AgZn2GaO4 (space group I-42m) was studied in strained cells' levels (r²SCAN, without spin-orbit coupling), where its valence-band deformation potential equals 1.8 eV.